Calculated properties

r2SCAN meta-GGA predicts that Pd2Sn intermetallic (Pnma) has a conventional cell volume (Z = 4) of 201.6 Å³.